formula & space group & method & result \\
\hline
NbZn2Ga & P4/mmm & r²SCAN & unit-cell volume 59.88 Å³; number of formula units Z 1; volume per atom 14.97 Å³ \\
Cd₃Mg₂S₅ & Imm2, orthorhombic & PBEsol & unit-cell volume 476.1 Å³; number of formula units Z 2 \\
GaBNP & Pmn2₁, orthorhombic & r²SCAN & unit-cell volume (Z = 2) 93.70 Å³ \\
rock salt barium telluride & - & LDA & unit-cell volume (8 atoms) 325.1 Å³; volume per atom 40.63 Å³ \\